First-principles data

[r²SCAN] LiGaSi2O6 (Cc): total spin moment = 0.00 μB/formula unit
[r²SCAN] PrOs2B2 (Fddd) (remark: 4f moments left out): total spin moment = 0.00 μB/formula unit